{"compound": "BaMnS₄Sr₂", "space_group": "Cmcm", "method": "r2SCAN+rVV10", "modulus of rigidity [GPa]": 25.6, "tensile modulus [GPa]": 65.7, "Poisson's ratio σ": 0.28, "ρ_calc [g/cm3]": 3.85, "B [GPa]": 49.9, "Ranganathan–Ostoja-Starzewski anisotropy index": 0.57}
{"compound": "Al₂B₃N₅", "space_group": "I4̄m2", "system": "at 2 GPa", "method": "DFT (r2SCAN)", "lattice parameter a [Å]": 2.736, "unit-cell parameter c [Å]": 20.04, "ρ_calc [g/cm3]": 3.462, "avg. NN distance rNN [Å]": 1.678}